r²SCAN predicts that Ca3Au8Bi intermetallic (space group No. 156) has an energy above hull of 69 meV/atom, a cohesive energy of 3.55 eV/atom, a states at Fermi level of 0.31 per eV per atom, an unenhanced Sommerfeld coefficient of 8.9 mJ/(mol K²), a density of 12.37 g/cm³ and a formation energy with spin-orbit coupling of -0.569 eV/atom.
PET-OMAD-S (machine-learned potential) gives IrPdSi (iridium palladium silicide) (space group No. 216) a lowest optical phonon at the zone centre (negative if imaginary) of 207.4 cm⁻¹, a mean linear thermal expansion coefficient at 300 K of 7.974 10⁻⁶/K, a mean Grüneisen parameter at 300 K of 2.076, a heat capacity at constant pressure at 300 K of 68.13 J/(mol K) and an entropy at 298.15 K of 85.23 J/(mol K).
PBEsol+DMFT predicts that AuNi5 intermetallic (space group No. 12) (at 16 GPa) has an electronic heat capacity coefficient γ of 102.78 mJ/(mol K²).
r²SCAN predicts that Y7Ni2Zn (space group P4/mbm) has an energy above hull of 17 meV/atom, a cohesive energy of 4.19 eV/atom, a states at Fermi level of 1.10 per eV per atom, an unenhanced Sommerfeld coefficient of 26.0 mJ/(mol K²) and a density of 5.21 g/cm³.